Simulation summary

HSE06 hybrid DFT gives a substitutionally disordered alloy of Fe₀.₃₇₅Ga₀.₆₂₅P in F-43m a calculated band gap of 0.92 eV.
r2SCAN meta-GGA predicts that Cs2U3PuO12 in R-3m has a calculated band gap of 1.10 eV.
r2SCAN+rVV10 gives monoclinic TiW₂NiSi₄ in Pm (+1.2% strain applied along the [010] axis) a calculated band gap of 0.00 eV.
HSE06 hybrid DFT gives Ba2LaGeSe5 in Cmc21 a calculated band gap of 0.00 eV.
PBEsol+DMFT predicts that tetragonal La₂FeIr₄Pb₃ in P-4m2 has a calculated band gap of 0.00 eV.
DFT (PBEsol) gives a (0001) slab of rhombohedral Ta₂Mo₃ in R-3m (13.9 Å thick layer) a calculated band gap of 0.00 eV.
In experiments on unstrained Nb3B4 (Immm), the band gap is 0 eV (metallic, no gap). r2SCAN meta-GGA predicts that orthorhombic Nb₃B₄ in Immm ((010) in-plane biaxial strain of +0.8%) has a calculated band gap of 0.00 eV.
HSE06 hybrid DFT predicts that monoclinic Rb₂Mg₂TeO₆ in C2/m has a calculated band gap of 4.81 eV.
HSE06 hybrid DFT gives monoclinic strontium hafnium sulfide (SrHfS₃) in P2₁/m a calculated band gap of 1.82 eV.
r2SCAN meta-GGA gives CsBrF2 in Pnnm (at 4 GPa) a calculated band gap of 3.86 eV.
HSE06 hybrid DFT gives orthorhombic LaSiP₂F in Pca2₁ a calculated band gap of 1.24 eV.
HSE06 hybrid DFT predicts that monoclinic Co₂ClF₃ in C2/m has a calculated band gap of 4.74 eV.
HSE06 hybrid DFT gives a substitutionally disordered alloy of BaZr₀.₂₅Mo₀.₇₅O₃ in P4/mmm a calculated band gap of 1.11 eV.
r2SCAN+rVV10 gives monoclinic Ga(CO₃)F in P2₁/m a calculated band gap of 4.38 eV.
HSE06 hybrid DFT gives monoclinic Ce₄ReBr₅ in C2/m a calculated band gap of 0.00 eV.
r2SCAN meta-GGA gives orthorhombic Cr₂OTeCl₂ in Pmmn (pressurized to 1 GPa) a calculated band gap of 0.00 eV.